First-principles data

Formula, Symmetry, System, Theory, Remark, Surface energy per unit area [J m⁻²]
orthorhombic VMo, "Imma, #74", (110) slab, r2SCAN meta-GGA, -, 3.15
monoclinic SrLaMgSbO6, "Pc, #7", (001) slab, r2SCAN meta-GGA, may be polar, 1.56
rhombohedral ScIn17N18, "R3m, #160", (01-12) slab, r²SCAN+rVV10, may be polar, 2.05
TlHgCl3, Pnma, "(010) surface, 4.3 Å film", DFT (PBEsol), -, 0.10
orthorhombic Si3O3N2, "Ima2, #46", (100) slab, r2SCAN meta-GGA, -, 2.56
rhombohedral NbW3, "R-3m, #166", (0001) slab, r2SCAN meta-GGA, -, 3.42
tetragonal CoSn4, "I4_1/acd, #142", "(110) slab, 6.5-Å-thick slab", HSE12, doubtful: it includes the strain energy of another functional's geometry, 0.77
tetragonal Cs2PtCl4, "P4/mmm, #123", "(100) slab, top layer half a plane of Cs, then 2 Cl", r²SCAN+rVV10, -, 0.22